Simulation summary

[GW (G0W0@r2SCAN)] K3TiS4 [Pmm2], start: r²SCAN: computed energy gap = 2.27 eV
[HSE06 hybrid DFT] Na₄Li(CN)(CN₂)₂ [I4mm]: computed energy gap = 4.59 eV
[HSE06@PBE] CdBiS₂Br [C2/m], (010)-oriented surface, 6.0 Å film: computed energy gap = 1.90 eV
[rSCAN] ScCuSn [F4̄3m]: computed energy gap = 0.00 eV
[HSE06 hybrid DFT] CsRb₃NaH₅ [R3m]: computed energy gap = 3.50 eV
[HSE06 hybrid DFT] LiSbO3 [Pnna]: computed energy gap = 4.28 eV
[r2SCAN meta-GGA] AlBO3 [R-3]: computed energy gap = 6.15 eV
[HSE06@PBE] cubic lithium antimonide: computed energy gap = 1.20 eV [experiment: band gap 1.25 eV (β)]
[r2SCAN meta-GGA] Li₂Zn₂(CO₃)₃ [C2]: computed energy gap = 4.60 eV
[DD-r2SCANH with spin-orbit coupling] Na₃BiZn₂O₆ [C2/m]: computed energy gap = 3.99 eV
[DFT (PBEsol)] Fe₂CoPt₃Ni₂ [Pmm2]: computed energy gap = 0.00 eV
[HSE06 hybrid DFT] RbCaAs [Pnma]: computed energy gap = 2.27 eV